formula  symmetry  case  functional  deformation potential E_def of the valence band [eV]
Sc3InS6 (scandium indium sulfide)  C2/c  temperature: 900, bands: hse06, carriers: holes, doping: 19  strained cells' levels (r2SCAN, without spin-orbit coupling)  1.1
Ga4GeSb2Se  I-42m  -  strained cells' levels (r2SCAN, without spin-orbit coupling)  1.9
SrCd2Sb2  P-3m1  temperature: 600, bands: hse06, carriers: holes, doping: 19  strained cells' levels (r2SCAN, without spin-orbit coupling)  2.1